First-principles data

With r2SCAN+U, we obtain for cubic Ba$_2$CrUO$_6$ [Fm$\bar{3}$m, no. 225] a unit-cell volume of 576.8 Å³ and a number of formula units Z of 4.